Simulation summary

Ag2Ga2SSe3 (P3m1) was studied in PBE+D3(BJ), where its unit cell volume equals 197.6 Å³, its number of formula units Z equals 1 and its volume per atom equals 24.70 Å³.
Within r²SCAN, L12 TaCo3 is found to have a unit cell volume (Z = 1) of 46.76 Å³.